{"compound": "Lu1 Rh2 Sb1", "space_group": "No. 225", "method": "r²SCAN", "cell volume V [Å³]": 279.5, "number of atoms in the cell": 16}